1. Ag₅CoAl₄ (P4/mmm): PBEsol+DMFT electronic specific-heat coefficient γ 42.82 mJ/(mol K²)
2. TiCo₆Al₆ (Immm): PBEsol+DMFT electronic specific-heat coefficient γ 60.23 mJ/(mol K²)
3. half-Heusler CoNbSb (F-43m): PBEsol+DMFT electronic specific-heat coefficient γ 10.716 mJ/(mol K²)
4. CoAg2CuIn2 (P3m1): PBEsol+DMFT electronic specific-heat coefficient γ 60.36 mJ/(mol K²)
5. ZrNbPt₁₂Sb₂ (I4/mmm): PBEsol+DMFT electronic specific-heat coefficient γ 29.60 mJ/(mol K²)
6. WMoP₂Br₂ (P3m1): PBEsol+DMFT electronic specific-heat coefficient γ 0.978 mJ/(mol K²)
7. Ru₂Cu₃ (I4/mmm): PBEsol+DMFT electronic specific-heat coefficient γ 16.100 mJ/(mol K²)
8. W₂Mo₅Co (Pmmm): PBEsol+DMFT electronic specific-heat coefficient γ 45.176 mJ/(mol K²)